At the r²SCAN+U shifted to the HSE06 gap level, CaLaAgFeO6 in Pc shows a long-wavelength refractive index of 2.70, a clamped-ion dielectric permittivity ε(∞) of 7.29, an index of refraction at 589 nm of 3.41, a long-wavelength Δn of 0.344, a 589 nm birefringence of 0.707 and a photon energy at which the direct absorption coefficient reaches 1 μm⁻¹ of 1.70 eV. According to DFT-r2SCAN, zinc at an interstitial site in melt-quenched amorphous Hf–O (33.3 at.% Hf and 66.7 at.% O) (average over sites, Fermi level at the valence band maximum (VBM), relative to hcp Zn metal) (remark: the same calculation in HSE06 failed its lab check; a learned potential made the glass) has a ΔHf of the defect, charge state +2 of -3.55 eV, a ΔHf of the defect, charge state +1 of -0.03 eV and a ΔHf of the defect, charge state 0 of 2.51 eV. According to DFT-PBEsol, the (010) surface of ZrVS4 in Pc (6.0 Å film) has a surface energy σ of 0.44 J m-2. According to r²SCAN+rVV10, K2LiInP2 in Ibam has a first-neighbor distance r(In–P) of 2.62 Å, a first-neighbor distance r(Li–P) of 2.69 Å and a first-neighbor distance r(K–P) of 3.30 Å. At the DFT-r2SCAN level, SrRuF6 in C2 shows a strontium phonon band centre of 134 cm-1, a ruthenium phonon band centre of 272 cm-1 and a fluorine phonon band centre of 293 cm-1. At the DFT-r2SCAN level, LaScZn4 in P6/mmm shows an energy width ΔE of the hyperbolic window of 0.00 eV and a mean interband ε″ (800–2500 nm) of 31. At the DFT-HSE06 level, CaInUCl6 in P-31c shows a calculated minimum direct band gap of 3.06 eV. According to r²SCAN+rVV10, K3Mo2O7 in I4/mmm has a difference in %R between polarizations (λ = 633 nm) of 13 points. At the r²SCAN+U level, FeTi(PO4)2 in P1 shows an occupation n_2p per O atom of 5.0 and a DOS-weighted average of E − E_VBM over occupied O 2p states of -5.61 eV. According to DFT-r2SCAN, the (0 0 1) face of strontium hafnium oxide in Cmcm (terminated by Sr2O2 over O, from the bulk band edges) has a surface electron affinity χ of -0.25 eV. At the r²SCAN+U level, BiCoO(AsO4) in P-1 shows a conduction-band effective mass of 1.40 m_e. At the r²SCAN with HSE06 band edges level, an AlSi/a-Al2O3 stack (remark: a learned potential made the glass; doubtful) shows a hole barrier height of 4.522 eV. At the DFT-r2SCAN level, Cu3Ag in Pmma shows a 3d-projected local density of states at the Fermi level per eV per copper atom of 0.088 and a 4d-projected local density of states at the Fermi level per eV per silver atom of 0.052. According to DFT-r2SCAN, the (10-1) surface of Mg2V4O9 in C2/c (ending in 2 O over O) has a site-projected magnetic moment of the outermost V atoms of 0.89 μ_B. At the DFT-HSE06 level, Co on Sn's site in La3CuSnSe7 in P63 shows a (0/-) CTL above the VBM of 0.15 eV, a (0/-) CTL below the CBM of 2.03 eV, a (-/2-) CTL above the VBM of 0.57 eV and a (-/2-) CTL below the CBM of 1.61 eV. According to DFT-r2SCAN, HfCo4In in F-43m has a magnetization of 0.90 T and a spin polarization at the Fermi level of -43 %.